Computed values

With DFT (r2SCAN), we obtain for Na₃CeMn₂Se₆ (C2/m) a cell volume (Z = 2) of 562.1 Å³. With DFT (r2SCAN), we obtain for ZrNi₂Si₂ (I4/mmm) a cell volume of 135.6 Å³ and a number of atoms in the cell of 10. With r²SCAN+U, we obtain for Sr₃CuMnO₆ (C2/c) a cell volume (Z = 4) of 581.2 Å³. Calculations on Pb₂TeS (Imma) with DFT (PBEsol) yield a cell volume of 457.3 Å³ and a number of atoms in the cell of 16. Calculations on LaPd₄Zn (F-43m) with DFT (r2SCAN) yield a cell volume of 435.7 Å³, a number of atoms in the cell of 24 and a volume per atom of 18.15 Å³. Calculations on AgMnF₄ (P2₁/c) with DFT (r2SCAN) yield a cell volume of 156.0 Å³ and a number of atoms in the cell of 12. Calculations on Bi₂O₃ (bismuth trioxide) (Fdd2) with PET-OMat-S (machine-learned potential) yield a cell volume of 991.2 Å³ and a number of formula units Z of 8. With HISS, we obtain for Li₂CuAsS₄ (I-42m) a cell volume (Z = 2) of 307.4 Å³ and a volume per atom of 19.21 Å³. With DFT (r2SCAN), we obtain for layered perovskite K₂SrTa₂O₇ a cell volume of 344.7 Å³, a number of formula units Z of 2 and a volume per atom of 14.36 Å³. Calculations on ZnHfN₂ (Fdd2) with SevenNet-0+D3(BJ) (machine-learned potential) yield a cell volume of 437.2 Å³, a number of formula units Z of 8 and a volume per atom of 13.66 Å³. Calculations on cubic perovskite potassium niobium oxide with SevenNet-l3i5 (machine-learned potential) yield a cell volume (Z = 1) of 66.76 Å³ and a volume per atom of 13.35 Å³. Calculations on MnFeNi₂ (P4/mmm) with MEAM (force field) (remark: doubtful: it relaxed to a cell whose proportions differ from the given one's by over 8%) yield a cell volume (Z = 1) of 46.37 Å³. With r²SCAN+rVV10, we obtain for Cd₃₁Be₈NbTe₄₀ (P1) a cell volume (Z = 1) of 2532 Å³. Calculations on NbIr₂Pt (P4/mmm) with MACE-MPA-0 (machine-learned potential) yield a cell volume of 61.43 Å³ and a number of atoms in the cell of 4. With DFT (LDA), we obtain for Zn₂TaNb₃N₈ (R-3m) a cell volume (hexagonal axes) of 482.0 Å³ and a number of atoms in the cell of 42. With DFT (PBEsol), we obtain for BiZnAsO (R-3m) a cell volume (hexagonal axes) of 440.8 Å³ and a number of formula units Z of 6.